First-principles data

Ca impurity in GaN / VASP (PBE+U) / level above the valence edge: 0.6873 eV / barrier to hole capture: 0.0365 eV / log10 of the hole capture coefficient: -5.40 cm³/s
Ba in 10 nm of Ga19In17N36 / VASP (PBE) / level above the valence edge: 0.6657 eV / log10 of the SRH lifetime: -3.82 s / log10 of the internal quantum efficiency at 10 A/cm²: 1.91 %
Sr in AlN / VASP (PBE) / level above the valence edge: 0.8118 eV / log10 of the hole capture coefficient: -11.3 cm³/s / DLTS peak temperature: 529 K / radiative electron capture coefficient: 0.289 10⁻¹³ cm³/s